Compound  Symmetry  Method  Result
SrZnSnSe4  I222  r2SCAN  conventional cell volume 396.1 Å³; number of atoms in the cell 14
NbMn2Ga5  P4/mmm  r2SCAN  volume of the conventional unit cell (8 atoms) 117.9 Å³; volume per atom 14.74 Å³
Zr3B4Se  P-6m2  r2SCAN  conventional cell volume 99.76 Å³; number of atoms in the cell 8; volume per atom 12.47 Å³
Hg3Sb  Pmmm  r2SCAN  cell volume 107.3 Å³; number of atoms in the cell 4
YNi2B2  Fddd  BEEF-vdW  unit cell volume (40 atoms) 500.5 Å³
NaScTiO4  Pnma  r2SCAN  unit cell volume (Z = 4) 311.4 Å³
ZrTiSn4  F222  r2SCAN+rVV10  unit-cell volume 519.4 Å³; number of formula units Z 4
Zr2MoIn  P4/mmm  r2SCAN  volume of the conventional unit cell 81.80 Å³; number of formula units Z 1; volume per atom 20.45 Å³
Ti2NiAg  P4/mmm  BEEF-vdW  conventional cell volume (Z = 1) 61.98 Å³
fluorite titanium dioxide  Fm-3m  vdW-DF-cx  unit cell volume 110.6 Å³; number of formula units Z 4; volume per atom 9.217 Å³
BaYS2F  P4/mmm  LDA  volume of the conventional unit cell 116.8 Å³; number of formula units Z 1
ordered Mg0.25Zn0.75O  Amm2  rev-vdW-DF2  cell volume 203.7 Å³; number of atoms in the cell 16; volume per atom 12.73 Å³
gamma-magnesium orthogermanate  -  MACE-MPA-0 (machine-learned potential)  cell volume V 587.8 Å³; number of atoms in the cell 56
GeS2 (germanium disulfide)  P4_2/nmc  r2SCAN+rVV10  unit-cell volume 133.0 Å³; number of atoms in the cell 6
Pb2Cd4Se3Te3  Cm  PBEsol  volume of the unit cell 767.6 Å³; number of atoms in the cell 24
Sr3Ca5N4F4  Cm  SOGGA11  cell volume 593.2 Å³; number of atoms in the cell 32